[PBEsol+DMFT] CoPdNi2 (R3m): Sommerfeld coefficient γ = 80.36 mJ/(mol K²)
[PBEsol+DMFT] trigonal ZnMo2 (P-3m1, #164): Sommerfeld coefficient γ = 2.880 mJ/(mol K²)
[PBEsol+DMFT] cubic BiNiHf (F-43m, #216), +1.5% isotropic strain within the (110) plane: Sommerfeld coefficient γ = 4.059 mJ/(mol K²)
[PBEsol+DMFT] tetragonal GaNiTa (I4mm, #107): Sommerfeld coefficient γ = 3.948 mJ/(mol K²)
[PBEsol+DMFT] Hf2NbC2 (R-3m): Sommerfeld coefficient γ = 8.565 mJ/(mol K²)
[PBEsol+DMFT] tetragonal Ga2Hf2Fe (P4/mbm, #127): Sommerfeld coefficient γ = 27.960 mJ/(mol K²)
[PBEsol+DMFT] cubic AuFe4Mo (F-43m, #216), +1% isotropic strain within the (001) plane: Sommerfeld coefficient γ = 88.32 mJ/(mol K²)
[PBEsol+DMFT] tetragonal Ni2HfY (P4/mmm, #123), fixed YHfIr2 cell: Sommerfeld coefficient γ = 7.844 mJ/(mol K²)